Simulation summary

GGA-PBEsol gives RhPd5Te4 (space group C2) a volume of the unit cell of 410.4 Å³ and a number of formula units Z of 2.
PET-OMAD-S (machine-learned potential) predicts that Pb3Si13 (space group R3m) has a volume of the unit cell (hexagonal axes, 48 atoms) of 1111 Å³.
r2SCAN meta-GGA gives rock salt germanium(II) selenide a volume of the unit cell of 177.5 Å³ and a number of atoms in the cell of 8.
r2SCAN meta-GGA gives TaW2N3 (space group P63mc) a volume of the unit cell (12 atoms) of 145.5 Å³.
DFT-LDA predicts that SrPb2PF11 (space group P1) has a volume of the unit cell of 213.5 Å³ and a number of formula units Z of 1.
SevenNet-l3i5 (machine-learned potential) predicts that half-Heusler SnAuSc has a volume of the unit cell of 277.3 Å³, a number of formula units Z of 4 and a volume per atom of 23.11 Å³.
r2SCAN meta-GGA predicts that ZnHf (space group P4/nmm) has a volume of the unit cell of 71.82 Å³, a number of atoms in the cell of 4 and a volume per atom of 17.96 Å³.
GGA-PBE gives Ni3RuSi8 (space group Cmmm) a volume of the unit cell (24 atoms) of 335.8 Å³.
GGA-PBEsol gives delafossite PdCoO2 (space group R-3m) a volume of the unit cell (hexagonal axes, 12 atoms) of 120.9 Å³ and a volume per atom of 10.07 Å³.
GGA-PBEsol gives MoTiC (space group P3m1) a volume of the unit cell of 36.89 Å³ and a number of atoms in the cell of 3.
r2SCAN meta-GGA predicts that Nb (columbium) has a volume of the unit cell (2 atoms) of 36.00 Å³.
GGA-PBEsol predicts that In5GaN6 (space group P3m1) has a volume of the unit cell of 178.2 Å³, a number of atoms in the cell of 12 and a volume per atom of 14.85 Å³.
PBE+D2 gives zinc blende boron monophosphide (space group F-43m) a volume of the unit cell (Z = 4) of 92.07 Å³.
r2SCAN meta-GGA predicts that Sn2Sr5IF (space group I4/mcm) has a volume of the unit cell of 1294 Å³ and a number of formula units Z of 4.
PW91 gives wurtzite GaN (space group P63mc) a volume of the unit cell (Z = 2) of 48.43 Å³.
vdW-DF-cx predicts that Tl2Sb2SeS3 (space group P-1) has a volume of the unit cell of 426.6 Å³, a number of formula units Z of 2 and a volume per atom of 26.66 Å³.